tetragonal NiCoAs (P4/nmm); MACE-MPA-0 (machine-learned potential); volume of the unit cell 75.02 Å³; number of formula units Z 2
cubic CuCo4Se8 (F-43m); PET-OMat-S (machine-learned potential); volume of the unit cell 986.8 Å³; number of formula units Z 4
rhombohedral Sc2SbSe (R-3m); GAM; volume of the unit cell (hexagonal axes, Z = 3) 280.9 Å³; volume per atom 23.41 Å³
orthorhombic Al2ReWB2 (Amm2); DFT (r2SCAN); volume of the unit cell (Z = 2) 136.0 Å³
Se (C2221); rev-vdW-DF2; volume of the unit cell 225.8 Å³; number of atoms in the cell 8
ScGa3O6 (P1); DFT-PBE; volume of the unit cell (Z = 1) 110.8 Å³
hexagonal CuMgY (P-62m); DFT (r2SCAN); volume of the unit cell (Z = 3) 192.0 Å³
cubic HfSnO4 (F-43m); r2SCAN+D3(BJ)-ATM; volume of the unit cell 704.3 Å³; number of atoms in the cell 24; volume per atom 29.35 Å³
orthorhombic MoZrSi (Pnma); DFT (r2SCAN); volume of the unit cell 202.3 Å³; number of formula units Z 4
rhombohedral MgCdSSe (R3m); PW91; volume of the unit cell (hexagonal axes, 12 atoms) 316.3 Å³; volume per atom 26.36 Å³
trigonal Rh9VHf2 (P-3m1); SevenNet-0 (machine-learned potential); volume of the unit cell 178.9 Å³; number of formula units Z 1
monoclinic Sn2Hf5Te2S10 (C2/m); r2SCAN+rVV10; volume of the unit cell (Z = 2) 950.4 Å³